Calculated properties

We ran MACE-MPA-0 (machine-learned potential) on FePtNi4 in C2/m and found that its volume of the conventional unit cell is 143.6 Å³, its number of formula units Z is 2 and its volume per atom is 11.97 Å³. When Co2MnO5(OH) in Cm is calculated with r2SCAN, the volume of the conventional unit cell is 166.8 Å³ and the number of formula units Z is 2.